Calculated properties

B2 MoW by GGA-PBEsol → cell volume 30.96 Å³, number of atoms in the cell 2
GeO6SiSn (P1) by r²SCAN → cell volume (Z = 1) 129.1 Å³, volume per atom 14.35 Å³
FePS (P21/c) by HSE → cell volume (12 atoms) 153.0 Å³
IrLa3Rh (C2/m) by r²SCAN → cell volume 600.0 Å³, number of atoms in the cell 20
Ag2BiGaSe4 (I-4) by vdW-DF3-opt2 → cell volume (16 atoms) 452.4 Å³
SmNiGa2 (Cmmm) by r²SCAN → cell volume (Z = 4) 294.4 Å³, volume per atom 18.40 Å³
Ba4GaZn (P4/mmm) by r²SCAN+rVV10 → cell volume 256.3 Å³, number of atoms in the cell 6
KAgThS3 (Cmcm) by r²SCAN → cell volume (Z = 4) 634.3 Å³, volume per atom 26.43 Å³
NbRuTa2 (P4/mmm) by HSE → cell volume (Z = 1) 66.06 Å³, volume per atom 16.51 Å³
SrLa3Hf2Ru2O12 (P1) by r²SCAN → cell volume (20 atoms) 263.0 Å³
Zr5NbC5 (C2/m) by GGA-PBEsol → cell volume 296.3 Å³, number of formula units Z 2
GePd2Si (C222) by SevenNet-l3i5 (machine-learned potential) (remark: doubtful: it relaxed to a cell whose proportions differ from the given one's by over 8%) → cell volume 125.8 Å³, number of formula units Z 2
LaNiSiSn (Cmcm) by GGA-PBEsol → cell volume (16 atoms) 323.0 Å³, volume per atom 20.18 Å³
RbGaGe (P63/mmc) by r²SCAN → cell volume 180.1 Å³, number of formula units Z 2
PtPd2 (Fmmm) by EAM (force field) → cell volume (Z = 4) 176.2 Å³, volume per atom 14.68 Å³
SiC3 (C2) by r²SCAN → cell volume 184.1 Å³, number of atoms in the cell 24, volume per atom 7.671 Å³
AgCuPdSn (Pmmm) by PET-OMat-S (machine-learned potential) → cell volume (Z = 1) 66.76 Å³
NbO8Sc2V (I-4m2) by HSE → cell volume 296.1 Å³, number of atoms in the cell 24
BrPW (P-6m2) by DFT-LDA → cell volume (6 atoms) 104.7 Å³, volume per atom 17.45 Å³
In4P3Sb (P3m1) by GGA-PBEsol → cell volume 220.2 Å³, number of formula units Z 1
YSi2 (P6/mmm) by rVV10 → cell volume 58.44 Å³, number of atoms in the cell 3, volume per atom 19.48 Å³
orthorhombic LaFeO3 (Pnma) by HSE → cell volume 242.4 Å³, number of atoms in the cell 20, volume per atom 12.12 Å³
FeCo3N4 (P-43m) by PET-OMat-S (machine-learned potential) → cell volume (8 atoms) 76.37 Å³
TiO2-II (Pbcn) by PET-OMAD-S (machine-learned potential) → cell volume (12 atoms) 121.5 Å³
GeHfSiZr (Pmmm) by MACE-MPA-0 (machine-learned potential) → cell volume 74.76 Å³, number of formula units Z 1, volume per atom 18.69 Å³
C3GePb4 (P3m1) by rev-vdW-DF2 → cell volume (8 atoms) 175.5 Å³, volume per atom 21.94 Å³
B3Ta3W (R3m) by r²SCAN → cell volume (hexagonal axes) 270.8 Å³, number of formula units Z 3, volume per atom 12.90 Å³
Hg2Pr (P6/mmm) by SevenNet-0 (machine-learned potential) (remark: not the ground state) → cell volume 79.36 Å³, number of atoms in the cell 3
Au3Y4Zn (P4/mmm) by PET-OMat-S (machine-learned potential) → cell volume (Z = 1) 185.8 Å³, volume per atom 23.23 Å³
BiTeY (P4/nmm) by rVV10 → cell volume (Z = 2) 184.1 Å³
As2Li2Pa (P-3m1) by r²SCAN → cell volume 107.4 Å³, number of atoms in the cell 5
ThTeF2 (Pmmn) by r²SCAN → cell volume (Z = 2) 155.9 Å³